First-principles data

With r2SCAN meta-GGA, we obtain for Sc₁₀SbAs₇Se₂ (space group Pm) a unit cell volume (Z = 1) of 419.7 Å³. With SG4, we obtain for TaVN₂ (space group P321) a unit cell volume of 122.9 Å³ and a number of atoms in the cell of 12. Calculations on Ge₃C₂ (space group Imm2) with DFT-LDA yield a unit cell volume of 275.0 Å³ and a number of atoms in the cell of 20. Calculations on Ga₃AlO₆ (space group R3) with DFT (PBEsol) yield a unit cell volume (hexagonal axes) of 289.2 Å³ and a number of formula units Z of 3. With DFT (PBEsol), we obtain for TiO (space group Fm-3m) a unit cell volume (8 atoms) of 75.61 Å³. With SevenNet-l3i5 (machine-learned potential), we obtain for Pt₂Cu₃ (space group R3̄m) a unit cell volume (hexagonal axes, 15 atoms) of 204.3 Å³. With DFT (PBEsol), we obtain for LuS₂ (space group C2/m) a unit cell volume (12 atoms) of 250.6 Å³. Calculations on PdNi₂AgCu₂ (space group Cmmm) with r2SCAN meta-GGA yield a unit cell volume of 178.8 Å³ and a number of atoms in the cell of 12. With DFT-LDA, we obtain for TiTaNiAu (space group P4mm) a unit cell volume of 58.63 Å³ and a number of formula units Z of 1. With r2SCAN meta-GGA, we obtain for Sc₄VP₅ (space group Immm) a unit cell volume (Z = 2) of 361.0 Å³. Calculations on Ta₂Ni₃ (space group Immm) with r2SCAN meta-GGA yield a unit cell volume (10 atoms) of 134.6 Å³. With MACE-MPA-0 (machine-learned potential), we obtain for Sr₂PbNbO₆ (space group I4/m) a unit cell volume of 305.8 Å³, a number of atoms in the cell of 20 and a volume per atom of 15.29 Å³.